{"compound": "Ti3NbCu2", "space_group": "P4/mmm", "method": "PBEsol", "formation energy [eV/atom]": 0.0}
{"compound": "HfOsIrAl", "space_group": "F-43m", "method": "PBEsol", "volume [Å³/atom]": 15}